Simulation summary

At the r²SCAN with HSE06 band edges level, substitutional Ge on the B site (Ge_B) in beta-potassium borohydride shows a no. of unpaired electrons for defect charge +1 of 0.00, a no. of unpaired electrons for defect charge 0 of 1 and a no. of unpaired electrons for defect charge -1 of 0.00.
According to r²SCAN+rVV10 with HSE06 band edges, N on S's site in perovskite BaZrS3 [Pnma] (site 4c at 0.5 0.25 0.56) has a no. of unpaired electrons for defect charge +3 of 0.00, a no. of unpaired electrons for defect charge +2 of 1, a no. of unpaired electrons for defect charge +1 of 0.00 and a no. of unpaired electrons for defect charge -1 of 0.00.
At the r²SCAN with HSE06 band edges level, a substitutional Ga impurity (Ga_Ge) in type-II clathrate germanium (Wyckoff position 96g (0.07, 0.07, 0.37)) shows a no. of unpaired electrons for defect charge 0 of 1 and a no. of unpaired electrons for defect charge -1 of 0.00.
At the r²SCAN with HSE06 band edges level, interstitial Zn in Mg3ZnO4 [P4/mmm] (remark: further charges may be stable) shows a no. of unpaired electrons for defect charge +2 of 0.00, a no. of unpaired electrons for defect charge +1 of 1 and a no. of unpaired electrons for defect charge 0 of 0.00.
According to r²SCAN with HSE06 band edges, substitutional Cr on the Zn site (Cr_Zn) in stannite-type CuZn2InSe4 has a no. of unpaired electrons for defect charge +2 of 2, a no. of unpaired electrons for defect charge +1 of 3 and a no. of unpaired electrons for defect charge 0 of 4.
At the r²SCAN with HSE06 band edges level, substitutional Nb on the Hf site (Nb_Hf) in tetragonal Ba3Hf2O7 [I4/mmm] (remark: further charges may be stable) shows a no. of unpaired electrons for defect charge +1 of 0.00, a no. of unpaired electrons for defect charge 0 of 1, a no. of unpaired electrons for defect charge -1 of 2 and a no. of unpaired electrons for defect charge -2 of 3.
At the r²SCAN+rVV10 with HSE06 band edges level, an Al antisite on the Sb site (Al_Sb) in orthorhombic Sr3AlSb3 [Cmce] (crystallographic site 8f, atomic coordinates (0, 0.21, 0.39)) shows a no. of unpaired electrons for defect charge +1 of 1, a no. of unpaired electrons for defect charge 0 of 0.00 and a no. of unpaired electrons for defect charge -1 of 1.
According to r²SCAN+rVV10 with HSE06 band edges, interstitial Br in PrOBr [P4/nmm] has a no. of unpaired electrons for defect charge +1 of 0.00, a no. of unpaired electrons for defect charge 0 of 1 and a no. of unpaired electrons for defect charge -1 of 0.00.